Computed values

Within Stillinger-Weber (force field), tetragonal Cd2SeTe (P-4m2) is found to have a volume of the conventional unit cell of 122.9 Å³ and a number of formula units Z of 1.
Within r2SCAN meta-GGA, tetragonal P2Rh2Tl (I4/mmm) is found to have a volume of the conventional unit cell (Z = 2) of 199.9 Å³.
hexagonal BiK3 (P6_3/mmc) was studied in PET-OMat-S (machine-learned potential), where its volume of the conventional unit cell equals 375.3 Å³, its number of formula units Z equals 2 and its volume per atom equals 46.91 Å³.
tetragonal CaLaPd (I4mm) was studied in MACE-MPA-0 (machine-learned potential), where its volume of the conventional unit cell (6 atoms) equals 180.0 Å³.
Within GGA-PBEsol, tetragonal CNTa2 (P4/mmm) is found to have a volume of the conventional unit cell of 42.92 Å³ and a number of atoms in the cell of 4.
monoclinic Au2CaGeS2Se2 (C2) was studied in r²SCAN+D3(BJ), where its volume of the conventional unit cell (Z = 2) equals 391.9 Å³ and its volume per atom equals 24.50 Å³.
Within r2SCAN meta-GGA, Y2AuAlO5 (P-6m2) is found to have a volume of the conventional unit cell of 124.3 Å³, a number of formula units Z of 1 and a volume per atom of 13.81 Å³.
Tl3(TeO3)F (R3) was studied in r2SCAN meta-GGA, where its volume of the conventional unit cell (hexagonal axes, 24 atoms) equals 525.4 Å³ and its volume per atom equals 21.89 Å³.